Calculated properties

r²SCAN+U run on MnNbF6 in P-1 finished: first-order pressure coefficient of the electronic gap = 0.1 meV/GPa, calculated hydrostatic deformation potential of the gap (dE_g/dlnV) = 0.00 eV, calculated change in the smallest direct energy gap per unit volumetric strain = -0.04 eV, normalized volume derivative of the magnetic moment, (V/M)(dM/dV) = 0.00, K = 8.9 GPa
r²SCAN+rVV10 run on K3GeSe3 in C2/m finished: first-order pressure coefficient of the electronic gap = 30.2 meV/GPa, calculated hydrostatic deformation potential of the gap (dE_g/dlnV) = -0.63 eV, calculated change in the smallest direct energy gap per unit volumetric strain = -0.81 eV, K = 21.0 GPa
r²SCAN+rVV10 run on BaSeS3 in Pnma finished: first-order pressure coefficient of the electronic gap = -62.3 meV/GPa, calculated hydrostatic deformation potential of the gap (dE_g/dlnV) = 1.88 eV, K = 30.1 GPa
r²SCAN run on CaMg2P2 in P-3m1 finished: first-order pressure coefficient of the electronic gap = -24.5 meV/GPa, calculated hydrostatic deformation potential of the gap (dE_g/dlnV) = 1.49 eV, calculated change in the smallest direct energy gap per unit volumetric strain = -0.51 eV, K = 61.0 GPa